Computed values

DFT-PBEsol gives intermetallic Zr$_{2}$WIn (P4/mmm) a volume of the unit cell (Z = 1) of 79.55 Å³.